DFT-r2SCAN predicts that melt-quenched amorphous 80.7HfO2-10.5Al2O3-8.8TiO2 (mol%) (remark: a learned potential made the glass) has a static dielectric constant of 17.653.